DFT results

r2SCAN gives SrLaRh5As2 [P4/mmm] an interband ε2 (3 eV) of 8.9 and an interband ε2 (5 eV) of 6.8.
r2SCAN+rVV10 predicts that monolayer MoSSe (Se side down) in contact with TiN(100) has a unrelaxed work of separation of 0.627 J/m², a spacing of 3.08 Å, a work function of the contact of 2.864 eV and a change of vacuum level on adding the sheet of 1.780 eV.
r2SCAN predicts that ordered Ba0.5Ca0.5Sn [Cmcm] has a field gradient Vzz (Ba) of 10.2 ×10²¹ V/m², a field gradient's asymmetry (Ba) of 0.03, a quadrupole coupling size (Ba) of 58.1 MHz, a highest NQR line (Ba) of 29.0 MHz, a field gradient Vzz (Ca) of -0.90 ×10²¹ V/m² and a field gradient's asymmetry (Ca) of 0.34.
HSE06 predicts that YLuGe2O7 [C2] (remark: doubtful: it includes the strain energy of another functional's geometry) has an energy of mixing from Lu2Ge2O7 and Y2Ge2O7 in the C2/m structure of -1.001 meV/atom.